First-principles data

Cs2Cd2SeS2 (space group C2/m) by r2SCAN+rVV10 → formation energy -1.1 eV per atom
AgZn2GaS2Se2 (space group Cm) by DFT (PBEsol) → formation energy -0.6 eV per atom
Cr6CoRh (space group Pm-3), (1,1) superlattice by MACE-MPA-0 (machine-learned potential) → formation energy 0.1 eV per atom
Co13O16 (space group R-3m) by r2SCAN+U → formation energy -1.2 eV per atom
PdZn2 (space group Fm-3m) by MACE-MPA-0 (machine-learned potential) → formation energy -0.2 eV per atom
CaAl2SiGeO8 (space group P3) by SCAN+rVV10 → formation energy -3.0 eV per atom
YScMo2C3 (space group Cm) by DFT (r2SCAN) → formation energy -0.4 eV per atom
AuIn2GaO5 (space group P63/mmc) by DFT (r2SCAN) → formation energy -1.6 eV per atom
C14H15ClN4O (space group P-1) by r2SCAN+rVV10 → formation energy -0.1 eV per atom
YScAs (space group I4/mmm) by DFT (r2SCAN) → formation energy -1.2 eV per atom
ordered Y2Se1.5S1.5 (space group Pmc21) by PET-OMat-S (machine-learned potential) → formation energy -2.0 eV per atom
CeIrAl4Si2 (space group P4/mmm) by DFT (r2SCAN) → formation energy -0.7 eV per atom
Fe3Cu4Ga (space group P4/mmm) by optB88-vdW (remark: doubtful: it includes the strain energy of another functional's geometry) → formation energy 0.1 eV per atom
ZrCu5Ga (space group P4/mmm) by r2SCAN+SOC → formation energy 0.1 eV per atom
Ba2Ca2Mg15 (space group R-3m) by DFT (r2SCAN) → formation energy -0.1 eV per atom
K2NiAs2 (space group Cmcm) by r2SCAN+rVV10 → formation energy -0.5 eV per atom